DFT results

formula; space group; system; functional; remark; specific surface energy [J/m²]; measured
(100)-oriented KNa₂VO₄ surface; I4̄2m, no. 121; 11.5 Å thick layer; vdW-DF-cx; doubtful: it includes the strain energy of another functional's geometry; 0.60; -
(401̄)-oriented SeI₃ surface; C2/m, no. 12; -; r2SCAN+rVV10; -; 0.19; -
gallium monophosphide (GaP); Cm, no. 8; (201̄) slab; DFT-r2SCAN; may be polar; 0.97; GaP (F-43m): surface energy 2 J/m² (single crystal, (111) face, indentation bend fracture)
Pb3In2Te3I2; Cmcm; (025) surface; DFT-r2SCAN; -; 0.08; -